Simulation summary

K2ZnCr4O14·2H2O (P-1, no. 2) by DFT (r2SCAN) → elastic stiffness constant C45 -5.1 GPa, elastic stiffness constant C46 -1.6 GPa, elastic stiffness constant C56 0.5 GPa
VZn3 (Fm-3m, no. 225) by DFT (PBEsol) (remark: without LO-TO splitting) → highest optical phonon frequency at Γ 238 1/cm
Y2CuB4O10 (P21/c, no. 14) by DFT (r2SCAN) → ratio of bulk modulus to shear modulus 1.74, longitudinal sound velocity 8.62 km s⁻¹, S-wave velocity V_S 4.91 km s⁻¹, average sound speed v_avg 5.46 km s⁻¹, Debye temperature T_D 779 K, minimum lattice thermal conductivity κ_min 2.4 W/mK
Rb2PtI2Cl4 (I4/mmm, no. 139) by hybrid DFT (HSE06) → calculated energy band gap 1.51 eV
Fm-3m ScS(100) on Pnma SrRuO3(101) by r2SCAN+rVV10 → work of separation (WoS) 3.94 J m⁻², minimum interfacial distance 1.96 Å, contact potential V_c -1.89 eV
Na2ZnPt2O6 (C2/m, no. 12) by hybrid DFT (HSE06) → calculated E_g^dir 3.82 eV, calculated band gap with SOC 3.62 eV, calculated spin-orbit-corrected direct band-gap energy 3.82 eV
Si16S31 (P1, no. 1) by r2SCAN+rVV10 → formation energy from the elements -0.70 eV atom⁻¹
C11H6ClO3P (P-1, no. 2) by r2SCAN+rVV10 → energy above the convex hull 249 meV atom⁻¹, E_coh 5.41 eV atom⁻¹, volumetric mass density 1.74 g/cm3
Ag3Cu3P2S8 (P1), As on S's site, site 1a at 0.86 0.82 0.28 by r2SCAN with HSE06 band edges (remark: further charges may be stable) → ZPL position for electron capture by a center of charge 0 1.26 eV, E_rel (e⁻ capture at q = 0) 0.13 eV, mean phonon energy ħω for electron capture at q = 0 37 meV, lower bound to the Huang-Rhys S factor for electron capture at a centre in charge state 0 3.6, classical electron capture barrier ΔE_b (initial charge 0) 2.45 eV, PL band maximum ħω_max for radiative capture of a CBM electron in charge state 0 1.13 eV
LuFeH5 (Cmcm) by DFT (r2SCAN) → G 58.1 GPa, Young's modulus 145 GPa, Poisson coefficient 0.25, volumetric mass density 7.64 g/cm3, modulus of hydrostatic compression 93.6 GPa, universal elastic anisotropy index 0.44
TiNb(PO4)3 (R3c, no. 161) by DFT (r2SCAN) → titanium electric field gradient (V_zz) 0.50 ×10²¹ V/m², Ti-site field-gradient asymmetry parameter 0.00, magnitude of the Ti quadrupole coupling constant 3.00 MHz, highest pure quadrupole resonance frequency of titanium 0.644 MHz, niobium electric field gradient (V_zz) 2.47 ×10²¹ V/m², Nb-site field-gradient asymmetry parameter 0.00
NbCo (R-3m, no. 166) by DFT (PBEsol) → formation energy from the elements 0.26 eV atom⁻¹
Mn2Rh (Cmcm, no. 63) by DFT (r2SCAN) → absorption cross section per unit volume of a small sphere in water from 400 to 700 nm 9.8 μm²/μm³, absorption cross section per unit volume of a small sphere in water from 700 to 1350 nm 3.3 μm²/μm³
Ca3SbAs (Pmmn, no. 59), mobile electrons by r2SCAN with spin–orbit coupling (remark: The undoped crystal's own electrons and holes change the coefficient by 10 μV/K or more up to 10¹⁸ per cm³ at 900 K, and the second set's often at heavier doping and lower temperature too. Those values hang on the gap, and on giving electrons and holes the same relaxation time. r2SCAN usually makes a gap too narrow. HSE06 gives these bands a gap of 1.19 eV) → maximum S²σ/τ at 300 K 15 ×10¹⁰ W/(m K² s), maximum S²σ/τ at 600 K 36 ×10¹⁰ W/(m K² s), maximum S²σ/τ at 900 K 52 ×10¹⁰ W/(m K² s)
Y3Pd2Al7 (R-3m) by DFT (r2SCAN) (remark: metallic, and in good metals electrons carry most of the heat) → ratio of bulk modulus to shear modulus 1.53, longitudinal sound velocity 6.17 km s⁻¹, S-wave velocity V_S 3.65 km s⁻¹, average sound speed v_avg 4.04 km s⁻¹, Debye temperature T_D 453 K, minimum lattice thermal conductivity κ_min 1.1 W/mK
LiVRuSi (F-43m, no. 216) by DFT (r2SCAN) → d_NN(Li–Si) 2.52 Å, d_NN(Li–V) 2.52 Å, d_NN(V–Ru) 2.52 Å